| compound | symmetry | functional | result |
|---|---|---|---|
| TaCoBa2O6 | C2/c | r²SCAN+U | volume of the conventional unit cell (Z = 4) 532.4 Å³ |
| SnPbSeTe | P4/mmm | GGA-PBE | cell volume V (4 atoms) 127.4 Å³; volume per atom 31.84 Å³ |
| CsFeC3N3 | Fm-3m | r²SCAN+rVV10 | unit cell volume (Z = 8) 981.1 Å³ |
| palladium monocarbide | P-3 | r²SCAN+rVV10 | conventional cell volume (80 atoms) 956.0 Å³ |
| BiCuSr | P63/mmc | SCAN | unit cell volume 163.6 Å³; number of formula units Z 2 |
| CdSrB8O14 | Pm | r²SCAN | unit cell volume (24 atoms) 198.0 Å³ |
| Au2Pd8Ge | C2/m | r²SCAN | unit-cell volume (22 atoms) 339.2 Å³ |
| Al2Ge2O7 | P-31m | r²SCAN | cell volume 135.4 Å³; number of formula units Z 1 |
| BaSrCaWO6 | F-43m | r²SCAN | unit cell volume 579.2 Å³; number of atoms in the cell 40 |
| Zn2NaKF6 | Fm-3m | PW91 | volume of the conventional unit cell 541.3 Å³; number of formula units Z 4; volume per atom 13.53 Å³ |
| Ga2Cd4AgCuSe8 | Pm | PET-OMAD-S+D3(BJ) (machine-learned potential) | cell volume V (16 atoms) 392.7 Å³ |
| ScRuBi2O6 | P4/mmm | SevenNet-l3i5 (machine-learned potential) | unit cell volume (Z = 1) 130.5 Å³ |
| AuSn | P2/m | r²SCAN | cell volume (2 atoms) 43.67 Å³ |
| PtNiSi4 | P4/mmm | PET-OMAD-S (machine-learned potential) | unit cell volume (6 atoms) 87.05 Å³ |
| Al2Ru7CoTi6 | C2 | GGA-PBEsol | unit cell volume (32 atoms) 438.8 Å³; volume per atom 13.71 Å³ |
| double perovskite MoZnBa2O6 | - | MACE-MPA-0 (machine-learned potential) | cell volume 557.2 Å³; number of formula units Z 4 |